Pt2RhS4 in Imma | r²SCAN | states at Fermi level with spin-orbit coupling 0.56 per eV per atom | cohesive energy with spin-orbit coupling 4.35 eV/atom
TaInS2 in P-6m2 | GGA-PBEsol (remark: doubtful: two programs disagree under PBEsol) | resistivity at 300 K 38.8 μΩ cm
NaEuGeO4 in Pnma | r²SCAN shifted to the HSE06 gap | onset of direct absorption at 1 per μm 3.68 eV | calculated onset above band gap 0.13 eV | onset of direct absorption at 10 per μm 3.74 eV | direct absorption at 589 nm 0.00 per μm | efficiency of an ideal solar cell 0.5 μm thick by direct absorption 0.7 %
Y-Zr compound YZr3 in Cmcm | r²SCAN | volume 25.3 Å³ per atom
Zn-In-Ga compound ZnInGa5 in P4/mmm | r²SCAN | elastic constant (C11) 74.6 GPa | elastic constant (C12) 42.2 GPa | elastic constant (C13) 42.5 GPa | elastic constant (C33) 76.3 GPa | elastic constant (C44) 5.5 GPa | elastic constant (C66) 5.3 GPa
Pb5As3O9Cl in P6_3/m, As 3d core level, reference: arsenic, in space group 166 | r²SCAN | binding energy from the valence band top 41.57 eV | binding energy shift -0.13 eV | initial state part of the shift -1.48 eV | screening part of the shift 1.35 eV
Al5N2P3 in R3m | PET-OMat-S (machine-learned potential) | lowest optical phonon at the zone centre (negative if imaginary) 72.30 cm⁻¹
ZrCl4 (zirconium chloride) in P2/c | r²SCAN+rVV10 | energy of formation -2.16 eV per atom [experimental value: formation enthalpy -979.8 kJ/mol (monoclinic, 298 K)]
Sc6Ru5Al7 in P63/mcm | r²SCAN | mean Bader basin volume (Sc) 11.5 Å³ | mean Bader basin volume (Ru) 31.4 Å³ | mean Bader basin volume (Al) 10.7 Å³
NaIn2NpBr6 (sodium indium neptunium bromide) in R3 | r²SCAN+rVV10 shifted to the HSE06 gap | onset of direct absorption at 1 per μm 4.45 eV | calculated onset above band gap 0.85 eV | onset of direct absorption at 10 per μm 4.81 eV | direct absorption at 589 nm 0.00 per μm | efficiency of an ideal solar cell 0.5 μm thick by direct absorption 0.2 %
La5BiSb4 (lanthanum bismuth antimonide) in Immm | r²SCAN+rVV10 | states at Fermi level with spin-orbit coupling 0.11 per eV per atom
Ag2SnGeS4 in Pmn2_1, holes | HSE06+SOC | Seebeck coefficient at 900 K (doping 1e+18 per cm³) 701 μV/K | Seebeck coefficient at 900 K (doping 1e+19 per cm³) 503 μV/K | Seebeck coefficient at 900 K (doping 1e+20 per cm³) 305 μV/K | Seebeck coefficient at 900 K (doping 1e+21 per cm³) 114 μV/K